Calculated properties

GGA-PBEsol predicts that C16 CuAl<sub>2</sub> has a unit cell volume (12 atoms) of 173.8 Å³.
r2SCAN meta-GGA predicts that Li2TcF6 (P-31m) has a unit cell volume (Z = 1) of 93.69 Å³.
HSE06 hybrid DFT gives ordered Ta<sub>0.5</sub>Nb<sub>0.5</sub>Au<sub>2</sub> (Cmmm, No. 65) a unit cell volume (12 atoms) of 205.0 Å³ and a volume per atom of 17.08 Å³.
GGA-PBEsol predicts that Sc2InN3 (C2/m) has a unit cell volume of 280.1 Å³ and a number of formula units Z of 4.
GGA-PBEsol predicts that TiV<sub>2</sub>O<sub>5</sub> (Cmcm, No. 63) has a unit cell volume of 352.1 Å³ and a number of formula units Z of 4.
HSE06 hybrid DFT gives B2 AlNi (Pm-3m, No. 221) a unit cell volume of 23.54 Å³ and a number of formula units Z of 1.
r2SCAN+rVV10 gives Bi<sub>4</sub>Ag<sub>3</sub>MgSr<sub>2</sub> (P-4m2, No. 115) a unit cell volume of 284.3 Å³, a number of atoms in the cell of 10 and a volume per atom of 28.43 Å³.
r2SCAN meta-GGA gives Cu<sub>3</sub>Co (Cmmm, No. 65) a unit cell volume of 91.55 Å³, a number of atoms in the cell of 8 and a volume per atom of 11.44 Å³.
GGA-PBEsol gives NaCaB<sub>5</sub>O<sub>6</sub>(OH)<sub>6</sub>·5H<sub>2</sub>O (P-1, No. 2) a unit cell volume (Z = 2) of 655.2 Å³.
r2SCAN meta-GGA gives CuYF<sub>6</sub> (R-3m, No. 166) a unit cell volume (hexagonal axes) of 262.3 Å³ and a number of formula units Z of 3.
r2SCAN+rVV10 predicts that ThNa<sub>2</sub>GeSe<sub>4</sub> (P2/m, No. 10) has a unit cell volume of 205.8 Å³, a number of atoms in the cell of 8 and a volume per atom of 25.73 Å³.
r2SCAN meta-GGA predicts that TiAc<sub>2</sub>BaN<sub>4</sub> (Cmcm, No. 63) has a unit cell volume of 634.6 Å³ and a number of atoms in the cell of 32.
GGA-PBEsol predicts that NbPbSr<sub>2</sub>O<sub>6</sub> (P4/mmm, No. 123) has a unit cell volume (10 atoms) of 146.3 Å³.
r2SCAN meta-GGA predicts that Ir<sub>2</sub>WLi (R3m, No. 160) has a unit cell volume (hexagonal axes) of 174.0 Å³ and a number of atoms in the cell of 12.
r2SCAN+U predicts that CaTi2O4-type Cr<sub>2</sub>MgO<sub>4</sub> has a unit cell volume of 262.4 Å³ and a number of atoms in the cell of 28.
r2SCAN meta-GGA gives Pb3HfTi2O9 (Cm) a unit cell volume of 398.1 Å³ and a number of atoms in the cell of 30.